First-principles data

## rhombohedral AuIn₃Sn₂S₈ in #160
DFT (r2SCAN) results
interband absorption edge: 0.78 eV
solar-weighted absorptance of an optically thick sample: 71 %
VLT (10 nm film): 60 %
width of the hyperbolic region: 0.00 eV
mean ε2 over 800–2500 nm (interband only, no Drude term): 3.8